* AgPdBaGe<sub>2</sub> [#119]: r²SCAN interband contribution to ε<sub>2</sub> at 0.5 eV 33, interband contribution to ε<sub>2</sub> at 0.75 eV 21, interband contribution to ε<sub>2</sub> at 1 eV 13, interband contribution to ε<sub>2</sub> at 1.25 eV 12, interband contribution to ε<sub>2</sub> at 1.5 eV 13, interband contribution to ε<sub>2</sub> at 2 eV 10